Simulation summary

compound; symmetry; case; functional; remark; result
Sr3Y3MgTe8; R-3m; -; r2SCAN+rVV10; -; "free-carrier plasma energy without interband screening 2.22 eV; lowest principal unscreened plasma frequency 2.11 eV; energy of the lowest-lying plasmon 0.83 eV; optical transparency window width ΔE above the plasmon 0.24 eV; solar absorptance αs (opaque) 76 %; VLT (10 nm film) 81 %"
Cu4P6N12O; I-43m; -; r2SCAN; -; "DOS within ~0.4 eV of EF 0.402 states/eV per atom; spin polarisation in the vicinity of the Fermi level -73.21 %; maximum local spin moment 0.555 μ_B"
rutile SnO2; P42/mnm; +0.8% uniaxial strain along [110]; BEEF-vdW; -; min. optical phonon freq. at Γ (imag. as negative) 113.8 cm-1
Rh2Sb; Pnma; -; r2SCAN; -; "C11 200 GPa; C12 154 GPa; C13 133 GPa; C22 289 GPa; C23 164 GPa; C33 298 GPa"
TlLuTe2; R-3m; -; r2SCAN+rVV10; -; me* 0.47 m_e
CaGa2Se4; Fddd; Ga_Ca defect, on the 8a site, fractional coordinates 0.12, 0.12, 0.12; HSE06; further charges may be stable; "(+1/-1) CTL above the VBM 0.97 eV; (+1/-1) CTL below the CBM 2.07 eV"
rhombohedral Ir3Te8; -; -; r2SCAN+rVV10; -; bulk modulus B0 80 GPa
FeCo3Au3; Cm; -3% uniaxial strain along [100]; PBEsol; -; "DOS within ~0.2 eV of EF 0.832 states/eV per atom; spin polarisation in the vicinity of the Fermi level -60.31 %; maximum local spin moment 2.727 μ_B; strain energy 2.914 meV per atom; uniaxial tensile stress (negative in compression) -2.083 GPa"
FeCo3; Imma; -; r2SCAN; -; "C44 66.7 GPa; C55 154 GPa; C66 155 GPa"
TbCu2Ge2; I4/mmm; -; r2SCAN; -; "width of the energy range where the principal components of Re ε differ in sign 0.00 eV; interband ε2 averaged over 800–2500 nm 25"
Ag2CdGeTe3Se; Cm; Pr_Cd defect; HSE06; 4f levels left out; "(+1/0) CTL above the VBM 0.63 eV; donor ionization energy (+1/0) 0.01 eV"
Lu(OH)2Cl; P21/m; -; r2SCAN+rVV10; -; bulk modulus B0 65 GPa
hollandite RbCr4O8; -; -; r2SCAN+U; -; "ρ_calc 4.90 g/cm3; formation energy with respect to competing phases 19 meV per atom; density of states at the Fermi level 0.20 per eV per atom"
Cu2HfGa; P63/mmc; (11-22) surface; PBEsol; -; work function 3.97 eV
Co4Ge; R-3m; -; r2SCAN; -; "ρ_calc 9.06 g/cm3; cohesive energy Ec 4.56 eV per atom; density of states at the Fermi level 0.65 per eV per atom"
Co4Ni15Ge; P4/mmm; -; r2SCAN; -; volume 10.7 Å3/atom